K-phase YSiO₂N (C2/c), Eu-on-Y substitution, Wyck. 4a, frac. coords. 0 0 0
functional: r2SCAN with HSE06 band edges
remark: By its imaginary polar vibration the perfect crystal would distort at 0 K, and these numbers are for the undistorted form
N_unpaired (q = +1): 5
N_unpaired (q = 0): 6
N_unpaired (q = -1): 7

Tb₂PtAl₆Si₄ (R3̄m)
functional: DFT (r2SCAN)
ħω_p: 3.95 eV
root mean square (RMS) electron velocity on the Fermi surface: 7.33 ×10⁵ m/s
ρ_0 × λ: 24.3 ×10⁻¹⁶ Ω m²
min. plasma freq.: 1.93 eV
max. plasma freq.: 4.64 eV
ρλ product along the best axis: 17.8 ×10⁻¹⁶ Ω m²

CaGdNi₂Al₄ (Amm2), 155Gd Mössbauer resonance
functional: DFT (r2SCAN)
gadolinium isomer shift δ_IS (rel. to source in SmPd₃ matrix): 0.38 mm/s
signed quadrupole coupling constant (QCC) of Gd: 6.95 mm/s
zz component of the Gd electric-field-gradient tensor in its principal axis system: 15.8 ×10²¹ V/m²
electric field gradient asymmetry η at the gadolinium nucleus: 0.93

Mn₃CrS₈ (R3̄m)
functional: r2SCAN+rVV10
stiffness coefficient c11: 115 GPa
stiffness coefficient c12: 25.3 GPa
stiffness coefficient c13: 21.5 GPa
stiffness coefficient c33: 28.7 GPa
stiffness coefficient c44: 7.4 GPa
stiffness coefficient c14: 0.4 GPa